Calculated properties

1. Ag2Te (P212121): HISS unit cell volume 281.9 Å³, number of atoms in the cell 12
2. Sn3GeSb4 (P-3m1): GGA-PBE unit-cell volume 229.6 Å³, number of formula units Z 1